Simulation summary

KTlBr2 (P4/mmm) / GGA-PBEsol / unit-cell volume: 140.8 Å³ / number of atoms in the cell: 4
K2SnGeCl6 (Pm) / PET-MAD-S 1.6 (machine-learned potential) / volume of the unit cell: 303.7 Å³ / number of atoms in the cell: 10